Simulation summary

Crystal, Symmetry, Case, Theory, Remark, Result
GaNi2Na3O6, C2/m, -, r2SCAN+U, -, shortest Ni–O bond length 1.91 Å; shortest Ga–O bond length 1.96 Å; shortest Na–O bond length 2.29 Å
SnAu4Ba, C2/m, -, r2SCAN, -, nearest-neighbour spacing d(Au–Au) 2.75 Å; shortest Au–Sn bond length 2.78 Å; shortest Ba–Au bond length 3.39 Å
Sn2HgMgP4, I-4, hole-type charge carriers, HSE06 with spin–orbit coupling, -, 600 K Seebeck coefficient when doped to 1e+18 carriers per cubic centimeter 634 μV/K; 600 K Seebeck coefficient when doped to 1e+19 carriers per cubic centimeter 436 μV/K; 600 K Seebeck coefficient when doped to 1e+20 carriers per cubic centimeter 248 μV/K; 600 K Seebeck coefficient when doped to 1e+21 carriers per cubic centimeter 97 μV/K
ScOCl, Pmmn, substitutional N impurity at the O site, r2SCAN+rVV10 with HSE06 band edges, -, ZPL (e⁻ capture at q = 0) 4.22 eV; structural relaxation energy after a defect of charge 0 captures an electron 1.07 eV; mean energy of the phonons coupled to electron capture by a center of charge 0 53 meV; Huang–Rhys factor (lower bound) for electron capture in the 0 charge state 20.0; PL band maximum ħω_max for radiative capture of a CBM electron in charge state 0 3.16 eV
Ga2Ag2Te3Se, C2, -, r2SCAN+rVV10, -, phonon cutoff frequency 242 cm⁻¹; highest LO phonon frequency at Γ 242 cm⁻¹; mean vibrational frequency 122 cm⁻¹; Debye temperature from the mean phonon frequency 234 K; largest gap in the phonon spectrum 34 cm⁻¹; vibrational zero-point energy 22.7 meV atom⁻¹
SnNa2F6, P4_2/mnm, -, r2SCAN, without LO-TO splitting, maximum zone-center phonon frequency (no LO-TO splitting) 600 cm⁻¹
AlLu3, Pm-3m, -, PBEsol, without LO-TO splitting, maximum zone-center phonon frequency (no LO-TO splitting) 205 cm⁻¹
MgNb2Ti, P4/mmm, on the lattice of MgZr2Ti, r2SCAN, -, lowest zone-center optical phonon frequency (negative if imaginary) 69.99 cm⁻¹
BiAl2Ga4, C2/m, -, r2SCAN, -, magnitude of CQ(Al) 7.16 MHz; highest NQR transition frequency for Al 2.11 MHz; principal component of the electric field gradient at the bismuth site -25.5 ×10²¹ V/m²; EFG asymmetry parameter η at the Bi site 0.53; magnitude of CQ(Bi) 260 MHz; highest NQR transition frequency for Bi 42.3 MHz
TiVP, Pnma, -, r2SCAN, -, principal component of the electric field gradient at the titanium site -1.14 ×10²¹ V/m²; EFG asymmetry parameter η at the Ti site 0.82; magnitude of CQ(Ti) 6.83 MHz; highest NQR transition frequency for Ti 1.36 MHz; principal component of the electric field gradient at the vanadium site -2.96 ×10²¹ V/m²; EFG asymmetry parameter η at the V site 0.01
SnPt2Ca2, C2/c, -, HSE06, -, theoretical electronic band gap 0.0 eV
C15H17N5O2, P-1, -, r2SCAN+rVV10 shifted to the HSE06 gap, -, refractive index extrapolated to infinite wavelength 1.72; ε_inf 2.97; index of refraction at 589 nm 1.76; optical birefringence (λ → ∞) 0.201; Δn at 589 nm 0.223; νd 27